DFT results

Calculations on Ta<sub>3</sub>Re<sub>2</sub>Ge<sub>3</sub>C (P6<sub>3</sub>/mcm) with r2SCAN yield a volume of the unit cell (18 atoms) of 257.2 Å³ and a volume per atom of 14.29 Å³. With PET-OMAD-S (machine-learned potential), we obtain for Mo2Co (Fm-3m) a conventional cell volume of 183.2 Å³ and a number of formula units Z of 4. With vdW-DF-cx, we obtain for TiMoS<sub>3</sub>Se (P3m1) a volume of the conventional unit cell (6 atoms) of 112.1 Å³. Calculations on SiGe (R-3m) with SevenNet-0 (machine-learned potential) yield a unit-cell volume (hexagonal axes) of 261.7 Å³, a number of formula units Z of 6 and a volume per atom of 21.81 Å³. With r2SCAN+rVV10, we obtain for RbPrSe<sub>4</sub> (P4/nbm) a cell volume V of 351.6 Å³, a number of formula units Z of 2 and a volume per atom of 29.30 Å³. Calculations on RaThBi<sub>2</sub> (R-3m) with r2SCAN+rVV10 yield a volume of the unit cell (hexagonal axes) of 488.8 Å³, a number of atoms in the cell of 12 and a volume per atom of 40.73 Å³. With SevenNet-l3i5 (machine-learned potential), we obtain for SnSi3O8 (P3m1) a volume of the unit cell (12 atoms) of 237.2 Å³. With r2SCAN+U+rVV10, we obtain for Cr<sub>3</sub>(PO<sub>4</sub>)<sub>2</sub> (P2<sub>1</sub>/c) a volume of the conventional unit cell (26 atoms) of 302.6 Å³ and a volume per atom of 11.64 Å³.